Simulation summary

When antiperovskite Ca<sub>3</sub>PbO is calculated with revTPSS, the unit cell volume (Z = 1) is 114.5 Å³. We ran MACE-MPA-0 (machine-learned potential) on YAlN<sub>2</sub> (yttrium aluminum nitride) [P4/nmm, No. 129] and found that its unit cell volume (Z = 2) is 97.77 Å³. When BaNiS2 [P4/nmm] is calculated with WC, the unit cell volume (8 atoms) is 166.7 Å³. When anti-Ruddlesden–Popper Ca<sub>4</sub>As<sub>2</sub>O is calculated with PBEsol, the unit-cell volume is 309.0 Å³ and the number of formula units Z is 2.